r²SCAN run on CaCu2Sb2 (space group I4/mmm) finished: abs. cross section per particle volume (small sphere in water, 400–700 nm) = 12 μm²/μm³, abs. cross section per particle volume (small sphere in water, 700–1350 nm) = 8.0 μm²/μm³
r2SCAN and r2SCAN+rVV10 run on Ba2BiInSe5 (space group Cmc21) finished: max. polar LO freq. = 238 1/cm
r2SCAN shifted to the HSE06 gap run on Li4CuO3 (space group Cc) finished: direct absorption edge (α = 1 μm⁻¹) = 3.16 eV, calculated absorption onset relative to the band gap = 0.02 eV, direct absorption edge (α = 10 μm⁻¹) = 3.42 eV, coefficient of direct absorption for 589 nm light = 0.00 per μm, ideal PCE at 0.5 μm absorber thickness (direct transitions only) = 3.0 %
optB88-vdW run on ZrTi2Te6 (space group P-31m) finished: average volume per atom = 28.6 Å^3/atom
HSE06 run on CeUO4 (space group R-3m) finished: calculated smallest direct gap = 1.66 eV
r2SCAN+rVV10 run on Si0.84Zn0.16O1.84 glass (remark: a learned potential made the glass) finished: mass density (ρ) = 2.566 g/cm3, Young's modulus (Y) = 68.452 GPa, mean number of nearest neighbours around a cation = 3.948, mean bond length = 1.669 Å, E_form = -2.793 eV atom⁻¹
r²SCAN run on MgIn2Se3S (space group P1) finished: mean high-frequency relative permittivity = 5.596, direction-averaged n(0) = 2.365
r2SCAN+rVV10 with HSE06 band edges run on Sr3Sn2O7(100)/Ge(100) junction finished: VBO (Sr3Sn2O7 relative to Ge) = -4.27 eV, CBO (Sr3Sn2O7 relative to Ge) = -0.81 eV
r²SCAN run on Y2CrO6 (space group C2/c) (remark: without LO-TO splitting) finished: highest optical phonon frequency at Γ = 978 1/cm
TASK run on Hf2VAl (space group P4/mmm), using the Hf2VIn cell parameters (remark: doubtful: the cells may be in different spin or electronic states, so their differences needn't come from the stated change) finished: R at 589 nm = 51.13 %, real part of the complex refractive index at 589 nm = 4.198, 589 nm extinction coefficient = 2.710, real part of the complex refractive index at 193 nm = 1.240, 193 nm extinction coefficient = 2.096
r2SCAN+rVV10 run on K2U2NpS6 (space group C2/m) finished: transport spin polarization = 100 %
r²SCAN run on Nb3W2Mo (space group Imma) finished: N(EF) with SOC = 0.55 per eV per atom